First-principles data

TmBi2O4Br in P4/mmm, no. 123 by DFT-r2SCAN => effective mass of electrons in the (001) plane 0.22 m_0, electron effective mass along c 0.45 m_0
RbCaCoBr5 in C2/c by r²SCAN+U+rVV10 => electron effective mass at 11° from c* 47 m_0